HgCd2ZnS3Se in Pm, no. 6 by vdW-DF3-opt2 => cell volume 199.0 Å³, number of formula units Z 1
Cd3SSe2 in Immm, no. 71 by rev-vdW-DF2 => unit cell volume 270.3 Å³, number of atoms in the cell 12
ZnHgSeTe in Pmn2_1, no. 31 by DFT-r2SCAN => unit-cell volume 228.5 Å³, number of atoms in the cell 8
Sc2Co2Se5 in C2/m, no. 12 by r2SCAN+rVV10 => unit cell volume (18 atoms) 406.6 Å³
BiPdMg in F-43m, no. 216 by DFT-r2SCAN => volume of the unit cell (Z = 4) 269.8 Å³
Ag2Ni2AsO6 in C2/m by DFT-r2SCAN => unit cell volume 269.3 Å³, number of atoms in the cell 22
Zn2Zr3Hf3O2 in Cm, no. 8 by DFT-r2SCAN => volume of the conventional unit cell 331.0 Å³, number of formula units Z 2
Sn2LiCs in R-3m, no. 166 by r2SCAN+rVV10 => volume of the unit cell (hexagonal axes) 414.7 Å³, number of formula units Z 3
In2GeSe4 in C2/m by HSE06+D3 => volume of the unit cell 335.3 Å³, number of formula units Z 2
UTeO6 in P21/c by DFT-r2SCAN => volume of the unit cell 235.2 Å³, number of formula units Z 2
RuHfCu2S5 in Pnma, no. 62 by r2SCAN+rVV10 => unit cell volume (Z = 4) 632.9 Å³
BiIn2K2As in P4mm, no. 99 by r2SCAN+rVV10 => unit cell volume (6 atoms) 204.2 Å³
Pd3MgIn2 in P-3m1 by OFR2 => cell volume V (Z = 1) 99.70 Å³
GaAlNSb in Cc by TM => conventional cell volume (Z = 4) 282.7 Å³, volume per atom 17.67 Å³
ZnPd7 in I4/mmm, no. 139 by MS-B86bl => cell volume (16 atoms) 232.8 Å³
BiKSSe in Cm, no. 8 by PET-MAD-S 1.6 (machine-learned potential) => cell volume V (Z = 8) 930.0 Å³